{"compound": "L10 VRh", "method": "PBEsol+DMFT", "electronic heat capacity coefficient γ [mJ/(mol K²)]": 7.272}
{"compound": "SrAu₄Bi intermetallic", "space_group": "F-43m, cubic", "method": "r2SCAN meta-GGA", "energy above hull [meV/atom]": 28, "cohesive energy [eV/atom]": 3.40, "states at Fermi level [per eV per atom]": 0.35, "unenhanced Sommerfeld coefficient [mJ/(mol K²)]": 4.86, "density [g/cm³]": 13.61, "formation energy with spin-orbit coupling [eV/atom]": -0.438}
{"compound": "NiAgCu₆ intermetallic", "space_group": "Pmm2, orthorhombic", "method": "PBEsol+DMFT", "electronic heat capacity coefficient γ [mJ/(mol K²)]": 9.928}
{"compound": "BaHo2O4", "space_group": "Pnma", "method": "r2SCAN meta-GGA", "vibrational entropy (50 K) [J/(mol K)]": 15.4, "vibrational entropy (100 K) [J/(mol K)]": 51.8, "vibrational entropy (200 K) [J/(mol K)]": 121.8, "vibrational entropy (298 K) [J/(mol K)]": 176.4, "vibrational entropy (600 K) [J/(mol K)]": 288.4, "vibrational entropy (1000 K) [J/(mol K)]": 375.2}